DFT results

TiTa2Co9 (space group Cmmm) / AM05 / cell volume V 270.8 Å³ / number of formula units Z 2
Cu2ZnGeTe2S2 (space group C2) / r²SCAN / cell volume V (Z = 2) 360.3 Å³
Rb2HfBr6 (space group I4/m) / TM (remark: doubtful) / cell volume V 584.9 Å³ / number of formula units Z 2
Mo2PtNi (space group Pmmm) / PBEsol / cell volume V (4 atoms) 55.58 Å³ / volume per atom 13.89 Å³
HfSnO4 (space group Cmmm) / MACE-MPA-0 (machine-learned potential) / cell volume V 152.3 Å³ / number of atoms in the cell 12 / volume per atom 12.69 Å³
Sc2SeS (space group R-3m) / PET-OMat-S (machine-learned potential) / cell volume V (hexagonal axes) 230.6 Å³ / number of formula units Z 3 / volume per atom 19.22 Å³
Sc8IrPd2 (space group C2/m) / r²SCAN / cell volume V (22 atoms) 456.1 Å³ / volume per atom 20.73 Å³
LaAsTe (space group P4/nmm) / PBE / cell volume V (Z = 2) 171.9 Å³
lead(II) thiocyanate (Pb(SCN)2) (space group Pm) / r²SCAN / cell volume V 151.7 Å³ / number of atoms in the cell 7 / volume per atom 21.67 Å³
C5H3O5N3 (space group Pna21) / r2SCAN+rVV10 / cell volume V (64 atoms) 631.7 Å³
MgAu6Ga (space group P4/mmm) / r²SCAN / cell volume V 138.1 Å³ / number of formula units Z 1 / volume per atom 17.26 Å³
MoAg (space group R-3m) / EAM (force field) / cell volume V (hexagonal axes, 6 atoms) 104.4 Å³ / volume per atom 17.41 Å³